Computed values

DFT-r2SCAN run on tetragonal Mg1 Nb1 Ti1 (No. 129) finished: spectral width of the hyperbolic regime = 0.00 eV, interband ε_2 averaged over 800–2500 nm = 53